We ran DFT-r2SCAN on HfTi₃C₄ [Pm3̄m] and found that its mean linear thermal expansion at 300 K is 6.4 ppm/K, its mean linear thermal expansion from 300 to 1000 K is 7.9 ppm/K, its fully quasi harmonic thermal expansion at 300 K is 6.6 ppm/K, its mean Gruneisen parameter at 300 K is 1.74, its thermal pressure at 300 K is 4.8 MPa/K and its zero point swelling is 0.70 % of volume.